SiS (space group C2/m) was studied in vdW-DF2, where its unit-cell volume equals 202.0 Å³, its number of formula units Z equals 4 and its volume per atom equals 25.25 Å³. Within r2SCAN meta-GGA, bismuth rhodium telluride (BiRhTe) (space group P2₁3, No. 198) is found to have a unit cell volume of 283.3 Å³, a number of formula units Z of 4 and a volume per atom of 23.61 Å³. ZnAl₆As₄S₄ (space group I-4m2, No. 119) was studied in r2SCAN+rVV10, where its cell volume V (Z = 4) equals 1329 Å³ and its volume per atom equals 22.15 Å³. Cs2Cu2PuO6 (space group R-3m) was studied in r2SCAN meta-GGA, where its volume of the unit cell (hexagonal axes) equals 588.7 Å³, its number of atoms in the cell equals 33 and its volume per atom equals 17.84 Å³. cobalt rhodium arsenide (CoRhAs) (space group Pnma, No. 62) was studied in r2SCAN meta-GGA, where its conventional cell volume (Z = 4) equals 155.2 Å³ and its volume per atom equals 12.93 Å³. Ba₃SrSbBr₅ (space group Imm2, No. 44) was studied in DFT (PBEsol) (remark: doubtful: two programs disagree under PBEsol), where its unit-cell volume (Z = 2) equals 777.4 Å³ and its volume per atom equals 38.87 Å³. Within r2SCAN meta-GGA, Sr2PdTl (space group Fm-3m) is found to have a cell volume of 471.5 Å³ and a number of formula units Z of 4. Within DFT (PBEsol), zinc manganese sulfide (ZnMn₄S₈) (space group F-43m, No. 216) is found to have a cell volume V (Z = 4) of 791.4 Å³.